{"compound": "orthorhombic ordered GaSn0.5Ge0.5S3", "space_group": "Fdd2", "method": "r2SCAN+rVV10 shifted to the HSE06 gap", "calculated offset of the absorption onset above the band gap [eV]": 0.61, "direct absorption onset at α = 10 μm⁻¹ [eV]": 3.41, "α_dir(589 nm) [per μm]": 0.00, "ideal solar cell efficiency η (thickness L = 0.5 μm, direct absorption) [%]": 10.0}
{"compound": "trigonal ZrIrAs", "space_group": "P31m", "system": "neutral V_As (next to 6 Ir and 3 Zr), 27-atom host supercell, chemical potentials taken from the elemental phases", "method": "PBEsol+SOC", "ΔE_f [eV]": 0.3}